Computed values

Within DFT-r2SCAN, a lutetium/InAlAs2(110) stack is found to have an interface energy per unit area of -2.49 J m-2.
WB2 on diamond(110) was studied in DFT-r2SCAN, where its interface energy per unit area equals 4.65 J m-2.
Within DFT-r2SCAN, a RuGa/6H-SiC(0001) stack is found to have an interface energy per unit area of 1.53 J m-2.
a Lu3Si5/gallium arsenide (110) stack was studied in DFT-r2SCAN, where its interface energy per unit area equals -0.01 J m-2.
Within DFT-r2SCAN, a tungsten/gallium nitride (000-1) stack is found to have an interface energy per unit area of 1.97 J m-2.
Within DFT-r2SCAN, a ScNiGa2/β-Ga2O3(100) stack is found to have an interface energy per unit area of -1.86 J m-2.
an erbium dihydride/InAlAs2(001) stack was studied in DFT-r2SCAN, where its interface energy per unit area equals -0.54 J m-2.
a Ni2Ga3/diamond(001) stack was studied in DFT-r2SCAN, where its interface energy per unit area equals 4.31 J m-2.
Within DFT-r2SCAN, a hafnium disilicide/silicon(110) stack, with segregated Sr is found to have an interface energy per unit area of 0.77 J m-2.
a MoNi3/germanium(001) stack was studied in DFT-r2SCAN, where its interface energy per unit area equals 0.59 J m-2.
Within DFT-r2SCAN, a tungsten disilicide/gallium antimonide (110) stack is found to have an interface energy per unit area of 1.89 J m-2.
Within DFT-r2SCAN, an antimony/gallium nitride (0001) stack is found to have an interface energy per unit area of 1.26 J m-2.
Within DFT-r2SCAN, a hafnium/AlGaAs2(110) stack is found to have an interface energy per unit area of -0.37 J m-2.
an yttrium monoselenide/β-Ga2O3(100) stack was studied in DFT-r2SCAN, where its interface energy per unit area equals -2.38 J m-2.
NbH2 on GaN(10-10) was studied in DFT-r2SCAN, where its interface energy per unit area equals 1.44 J m-2.
Within DFT-r2SCAN, an iridium/Ga2AsSb(001) stack is found to have an interface energy per unit area of 0.72 J m-2.
LaH2 on 4H-SiC(0001) was studied in DFT-r2SCAN, where its interface energy per unit area equals 1.43 J m-2.
Within DFT-r2SCAN, a lanthanum monosilicide/silicon(110) stack, with segregated Zn is found to have an interface energy per unit area of 0.46 J m-2.
Within DFT-r2SCAN, a Hf2Au/gallium phosphide (110) stack is found to have an interface energy per unit area of -0.21 J m-2.
Within DFT-r2SCAN, HfC on BP(001) is found to have an interface energy per unit area of 1.42 J m-2.
Within DFT-r2SCAN, a Mg3La/3C-SiC(110) stack is found to have an interface energy per unit area of 1.65 J m-2.
NiGa on GaN(000-1) was studied in DFT-r2SCAN, where its interface energy per unit area equals 1.18 J m-2.
a HfRh/indium arsenide (001) stack was studied in DFT-r2SCAN, where its interface energy per unit area equals 0.48 J m-2.
MoIr3 on ZnO(0001) was studied in DFT-r2SCAN, where its interface energy per unit area equals 2.33 J m-2.
Au3Cu on InAlP2(001) was studied in DFT-r2SCAN, where its interface energy per unit area equals 0.48 J m-2.
a titanium aluminide/O-terminated diamond(110) stack was studied in DFT-r2SCAN, where its interface energy per unit area equals -4.57 J m-2.
Within DFT-r2SCAN, Zr2Ni on BP(110) is found to have an interface energy per unit area of 0.05 J m-2.
Within DFT-r2SCAN, a Pd3Sn/zinc oxide (10-10) stack is found to have an interface energy per unit area of 1.42 J m-2.
Within DFT-r2SCAN, PdSn on GaP(001) is found to have an interface energy per unit area of 0.99 J m-2.
a Sc3Si5/silicon(001) stack, with segregated Te was studied in DFT-r2SCAN, where its interface energy per unit area equals 0.84 J m-2.
Y3Si5 on Si(110), with segregated Sn was studied in DFT-r2SCAN, where its interface energy per unit area equals 0.99 J m-2.
Within DFT-r2SCAN, a MgGa2/zinc oxide (10-10) stack is found to have an interface energy per unit area of -1.06 J m-2.